First-principles data

[r2SCAN+rVV10] SrCuPS4 (I-4): distance to the next valence band = 0.44 eV
[HSE06] Ba2UO10P2 (C2/m): theoretical least direct gap = 4.25 eV, theoretical band gap with spin-orbit coupling = 4.06 eV, theoretical least direct gap with spin-orbit coupling = 4.10 eV
[r2SCAN] Hf5Ge4 (Pnma) (remark: without LO-TO splitting): highest zone-center phonon = 264 cm⁻¹
[r2SCAN] CuTaO3 (C2/m), at 300 K: median free path (heat carriers) = 47 nm, median speed (heat carriers) = 2.2 km/s, median lifetime (heat carriers) = 21 ps
[HSE06] SnS2 (Fd-3m), (210) surface, outermost layer 0.5 S (out of SnS2), subsurface SnS1.5 (out of SnS2) and SnS2, from the bulk band edges: surface electron affinity = 4.80 eV; vs experiment: SnS2 (P-3m1): surface electron affinity 4.16 eV (single crystal, 300 K, slight surface contamination, possible band bending, XPS and IPES)
[SevenNet-l3i5 (machine-learned potential)] SnGaKSeS3 (P1): lowest optical phonon at the zone centre (negative if imaginary) = 51.75 cm⁻¹
[r2SCAN+U] MoAlO3 (P21/m), neutral Mo vacancy (V_Mo), Mo-rich regime: change of net moment = 4 μB
[r2SCAN] Cu2CeLaO2Se2 (P4mm): quadrupole coupling size (Cu) = 1.65 MHz, highest NQR line (Cu) = 0.828 MHz, field gradient Vzz (O) = 0.71 ×10²¹ V/m², field gradient's asymmetry (O) = 0.24, quadrupole coupling size (O) = 0.440 MHz, highest NQR line (O) = 0.131 MHz
[r2SCAN+rVV10] C17H16BrNO (P21): nearest neighbours (H–N) = 1.01 Å, nearest neighbours (C–H) = 1.08 Å, nearest neighbours (C–O) = 1.22 Å, nearest neighbours (C–C) = 1.38 Å, nearest neighbours (C–N) = 1.38 Å, nearest neighbours (C–Br) = 1.91 Å
[r2SCAN+U+rVV10] C4H8K2N4NiO10 (P21/c): bulk over shear modulus = 2.01, longitudinal sound speed = 4.48 km/s, transverse sound speed = 2.45 km/s, mean sound speed = 2.74 km/s, Debye temperature = 382 K, minimum lattice thermal conductivity = 1.1 W/(m K)
[r2SCAN, quasi-harmonic to first order] Ti4LaS8 (R-3m): mean linear thermal expansion at 300 K by r2SCAN = 10.8 10⁻⁶/K, mean linear thermal expansion from 300 to 1000 K by r2SCAN = 12.1 10⁻⁶/K, mean Grüneisen parameter at 300 K by r2SCAN = 1.08, thermal pressure coefficient at 300 K by r2SCAN = 1.87 MPa/K
[r2SCAN] ZnSeO4 (Pmn21): electron mass (along c) = 0.36 m_e, electron mass (along b) = 0.37 m_e, electron mass (along a) = 0.40 m_e